Fe8Ga2Sn (C2/m) by r²SCAN+DMFT at 600 K with a fixed double counting => resistivity change with the assumed scattering rate scaled by 0.1 2 %, paramagnetic-state power factor at 600 K from dynamical mean-field theory 0.0 μW/(cm K²), electronic contribution to the thermal conductivity of the paramagnetic phase at 600 K (DMFT) 9.5 W/(m·K)